DFT results

formula & symmetry & functional & mean interband ε2 from 800 to 2500 nm \\
\hline
CoPt$_{2}$ & No. 139 & r2SCAN & 54 \\